First-principles data

r²SCAN predicts that V4Ru5In [P4/mmm] has a colour CIELAB (L*) of 82, a colour CIELAB (a*) of 0.00, a colour CIELAB (b*) of -2 and a colour CIELAB (C*) of 2.